Simulation summary

triclinic C$_{3}$H$_{12}$NNaO$_{8}$P$_{2}$ [P$\bar{1}$, no. 2], Va$_{\mathrm{O}}$, site 2i at 0.4 0.34 0.58 | DD-RSH-CAM | transition level above valence band (0/-2) 7.40 eV | transition level below conduction band (0/-2) 1.96 eV
MgMoO4·H2O [P-1], Li on Mg's site | HSE06 | transition level above valence band (+1/-1) 1.74 eV | transition level below conduction band (+1/-1) 3.95 eV
tetragonal Zn$_{2}$GaPN$_{4}$ [I$\bar{4}$, no. 82], Mn$_{\mathrm{Zn}}$, site 2a at 0 0 0 | HSE06 | transition level above valence band (+1/0) 0.51 eV | transition level below conduction band (+1/0) 3.37 eV
Zr3SiO8 [I-42m], Cl on O's site, site 8i at 0.2 0.2 0.42 | r2SCAN with HSE06 band edges (remark: further charges may be stable) | transition level above valence band (+1/0) 4.87 eV | transition level below conduction band (+1/0) 0.78 eV
BiB2O4F [P32], interstitial H | r2SCAN with HSE06 band edges (remark: further charges may be stable) | transition level above valence band (+1/-1) 4.09 eV | transition level below conduction band (+1/-1) 1.86 eV
orthorhombic Bi2Se3 [Pnma], Pb on Bi's site, site 4c at 0.01 0.25 0.17 | r2SCAN+rVV10 with HSE06 band edges | transition level above valence band (+1/-1) 0.41 eV | transition level below conduction band (+1/-1) 1.12 eV
triclinic ordered Hf$_{0.25}$Zr$_{0.75}$O$_{2}$ [P1, no. 1], Hf$_{\mathrm{i}}$ | HSE06 (remark: further charges may be stable) | transition level above valence band (+1/0) 4.26 eV | transition level below conduction band (+1/0) 1.30 eV
tetragonal DyBi$_{2}$O$_{4}$I [P4/mmm, no. 123], Bi$_{\mathrm{Dy}}$ | r2SCAN with HSE06 band edges (remark: further charges may be stable; 4f levels left out) | transition level above valence band (+2/+1) 0.11 eV | transition level below conduction band (+2/+1) 2.06 eV | transition level above valence band (+1/0) 0.16 eV | transition level below conduction band (+1/0) 2.01 eV
ZnMo2O7 [P21], Li on Zn's site | r2SCAN with HSE06 band edges | transition level above valence band (+1/0) 1.11 eV | transition level below conduction band (+1/0) 3.74 eV | transition level above valence band (0/-1) 1.26 eV | transition level below conduction band (0/-1) 3.59 eV
BaSi(PO4)2 [C2/m], interstitial O | DD-RSH-CAM | transition level above valence band (+1/0) 3.03 eV | transition level below conduction band (+1/0) 6.87 eV | transition level above valence band (0/-2) 5.13 eV | transition level below conduction band (0/-2) 4.77 eV
orthorhombic magnesium vanadium nitride Mg$_{2}$VN$_{3}$ [Cmc2$_{1}$, no. 36], Va$_{\mathrm{N}}$, site 8b at 0.15 0.18 0.58 | r2SCAN with HSE06 band edges (remark: further charges may be stable) | transition level above valence band (+2/+1) 0.99 eV | transition level below conduction band (+2/+1) 2.07 eV | transition level above valence band (+1/0) 2.32 eV | transition level below conduction band (+1/0) 0.74 eV
triclinic strontium gallium oxide Sr$_{3}$Ga$_{4}$O$_{9}$ [P$\bar{1}$, no. 2], Va$_{\mathrm{O}}$, site 2i at 0.3 0.64 0.91 | r2SCAN with HSE06 band edges (remark: further charges may be stable) | transition level above valence band (+2/0) 2.47 eV | transition level below conduction band (+2/0) 2.16 eV